| Formula | Space group | Case | Functional | Mean density of states in a window of roughly ±0.4 eV centred on E_F [states/eV per atom] |
|---|---|---|---|---|
| V15Ru | Pm-3m, #221 | neutral Va(V) defect (site 4 of 4), 32-atom supercell | HSE06 | 1.025 |